[r2SCAN meta-GGA] Ho₃GaSe₂ (#71) (remark: 4f moments left out): magnetic moment per formula unit = 0.00 μB
[LDA+U] Ba₂FeSbO₆ (#225) (remark: not the ground state): magnetic moment per formula unit = 5.0 μB